crystal, method, remark, result
"K (100) (Im3̄m) deposited on NdCd (100) (Pm3̄m), coincidence cell 3", r²SCAN+rVV10, -, work of separation 0.867 J/m²; shortest distance across 3.54 Å; contact potential -1.84 eV
LuN (100) (Fm3̄m) deposited on SnO₂ (110) (P4₂/mnm), r²SCAN+rVV10, -, work of separation 1.31 J/m²; shortest distance across 2.21 Å; interface dipole -1.99 eV
Na (100) (Im3̄m) deposited on CoSn (101̄0) (P6/mmm), r²SCAN+rVV10, -, work of separation 1.32 J/m²; shortest distance across 2.76 Å; contact potential -1.73 eV
Rh (111) on Sr-terminated SrZrO₃ (101), r²SCAN+rVV10, this method failed a lab check: a work of adhesion's change between two substrates, work of separation 1.14 J/m²; work of adhesion (at most twice the metal's surface energy) 1.14 J/m²; contact angle 125 degrees
P6/mmm NbAu2(11-20) on I4/mmm NbGa3(001), r²SCAN+rVV10, -, work of separation 3.60 J/m²; shortest distance across 2.58 Å; contact potential 0.78 eV
"InP (110) (F4̄3m) deposited on CdSe (110) (F4̄3m), coincidence cell 2", r²SCAN+rVV10, -, work of separation 0.58 J/m²; shortest distance across 2.33 Å; interface dipole -0.05 eV
Pmn21 Cu3PSe4(110) on P63mc ZnO(10-10), r²SCAN+rVV10, -, work of separation 0.602 J/m²; shortest distance across 2.00 Å; interface dipole 0.152 eV
Os(0001) on ZrSiO4(101) (zircon structure), r²SCAN+rVV10, this method failed a lab check: a work of adhesion's change between two substrates, work of separation 1.14 J/m²; work of adhesion (at most twice the metal's surface energy) 1.14 J/m²; contact angle 133 degrees
MgGeN₂ (010) (Pna2₁) deposited on InGaP₂ (112) (P4̄m2) [zincblende (110)], r²SCAN+rVV10, -, work of separation 1.41 J/m²; shortest distance across 1.72 Å; interface dipole -0.67 eV
"TaSi₂ (0001) (P6₄22) deposited on CuAl₂ (110) (I4/mcm), coincidence cell 2", r²SCAN+rVV10, -, work of separation 2.82 J/m²; shortest distance across 2.39 Å; contact potential -0.0561 eV
TaAs (101) (I4₁md) deposited on V₂O₅ (001) (P2₁/m), r²SCAN+rVV10, this method failed a lab check: work of separation, work of separation 2.53 J/m²
ScPd₃ (110) (Pm3̄m) deposited on CdS (110) (F4̄3m), r²SCAN+rVV10, this method failed a lab check: work of separation, work of separation 2.33 J/m²
W (110) on Ta-terminated Ta₂N (101̄1), r²SCAN+rVV10, -, work of separation 5.07 J/m²; work of adhesion (at most twice the metal's surface energy) 5.07 J/m²; contact angle 73 degrees; spacing 1.92 Å
"SrCO₃ (100) (Pnma) deposited on WSe₂ (0001) (P6₃/mmc), coincidence cell 2", r²SCAN+rVV10, -, work of separation 0.268 J/m²; shortest distance across 3.04 Å; interface dipole -0.0618 eV
YAg (100) (Pm3̄m) deposited on V₂O₅ (001) (P2₁/m), r²SCAN+rVV10, this method failed a lab check: work of separation, work of separation 5.42 J/m²
NbC (100) (Fm3̄m) deposited on ZrSi₂ (010) (Cmcm), r²SCAN+rVV10, -, work of separation 2.56 J/m²; shortest distance across 2.30 Å
P21/m Ta2Se3(10-1) on P63/mmc VP(10-10), r²SCAN+rVV10, -, work of separation 0.59 J/m²; shortest distance across 2.38 Å; contact potential -0.29 eV
P63/mmc Ru(0001) on P63/m Nb3Se4(10-10), r²SCAN+rVV10, -, work of separation 2.10 J/m²; shortest distance across 2.52 Å; contact potential 1.47 eV
P-4m2 InGaAs2(001) [zincblende (100)] on P-3m1 CaMg2As2(10-11), r²SCAN+rVV10, -, work of separation 0.77 J/m²; shortest distance across 2.51 Å; interface dipole 1.15 eV
TaNi₃ (001) (Pmmn) deposited on ZrN (100) (Fm3̄m), r²SCAN+rVV10, -, work of separation 2.94 J/m²; shortest distance across 2.01 Å; contact potential 2.73 eV
"W (110) (Im3̄m) deposited on AlGaAs₂ (100) (P4̄m2) [zincblende (110)], coincidence cell 2", r²SCAN+rVV10, this method failed a lab check: work of separation, work of separation 2.91 J/m²
"Mg (0001) (P6₃/mmc) deposited on HoTl (111) (Pm3̄m), coincidence cell 3", r²SCAN+rVV10, -, work of separation 1.45 J/m²; shortest distance across 2.92 Å; contact potential -0.370 eV
"NiSi (001) (Pnma) deposited on Cu (111) (Fm3̄m), coincidence cell 3", r²SCAN+rVV10, -, work of separation 3.07 J/m²; shortest distance across 2.21 Å; contact potential -0.295 eV
Nb₂B₃ (010) (Cmcm) deposited on Cu₂O (111) (Pn3̄m), r²SCAN+rVV10, this method failed a lab check: work of separation, work of separation 3.72 J/m²